First-principles data

With r2SCAN meta-GGA, we obtain for Si4 Ta1 V1 in #22 a volume of the unit cell of 327.4 Å³ and a number of atoms in the cell of 24.
Calculations on La4 Ni2 Pd1 Pt1 in #25 with GGA-PBEsol yield a volume of the unit cell of 185.5 Å³ and a number of atoms in the cell of 8.
With r2SCAN meta-GGA, we obtain for B1 Na1 O6 Si2 in #15 a volume of the unit cell (Z = 4) of 445.6 Å³ and a volume per atom of 11.14 Å³.
With HSE06 hybrid DFT, we obtain for Br2 H1 K1 in #194 a volume of the unit cell of 299.0 Å³ and a number of atoms in the cell of 8.
Calculations on Bi2 Cs1 Na2 Y1 in #1 with r2SCAN meta-GGA yield a volume of the unit cell (12 atoms) of 485.4 Å³.
With GGA-PBEsol, we obtain for TiW3C2N2 in P3m1 a volume of the unit cell (Z = 1) of 80.71 Å³.
With GGA-PBE, we obtain for Ag in Im-3m a volume of the unit cell of 35.92 Å³, a number of atoms in the cell of 2 and a volume per atom of 17.96 Å³.
Calculations on ordered CuCl0.5Br0.5 in #26 with DFT-LDA yield a volume of the unit cell (8 atoms) of 156.8 Å³.
Calculations on Al4 Ga2 N5 P1 in #156 with GGA-PBEsol yield a volume of the unit cell (12 atoms) of 144.6 Å³ and a volume per atom of 12.05 Å³.
Calculations on Ca1 In2 Mg2 Ni1 in #63 with r2SCAN meta-GGA yield a volume of the unit cell (24 atoms) of 537.1 Å³.
Calculations on Bi2 Se1 Te2 in #160 with DFT-LDA yield a volume of the unit cell (hexagonal axes) of 464.6 Å³ and a number of formula units Z of 3.
Calculations on Al1 As3 Ga2 in #31 with r2SCAN+rVV10 yield a volume of the unit cell (12 atoms) of 271.0 Å³.
With r2SCAN meta-GGA, we obtain for In1 La4 N1 in #63 a volume of the unit cell of 697.4 Å³ and a number of atoms in the cell of 24.
Calculations on Eu1 F7 Hf1 Tl1 in #63 with PBE+U yield a volume of the unit cell of 746.0 Å³ and a number of atoms in the cell of 40.
Calculations on Cd2 Mg2 Se3 Te5 Zn4 in #6 with GGA-PBEsol yield a volume of the unit cell of 455.4 Å³, a number of formula units Z of 1 and a volume per atom of 28.46 Å³.
Calculations on carborundum in #8 with GGA-PBEsol yield a volume of the unit cell of 173.1 Å³ and a number of formula units Z of 8.